Calculated properties

MgGaAlSe<sub>4</sub> (I-4); r²SCAN with spin–orbit coupling; valence split off energy 0.37 eV; valence spin splitting 19 meV; valence spin splitting coefficient α 0.24 eV Å; conduction spin splitting 0.00 meV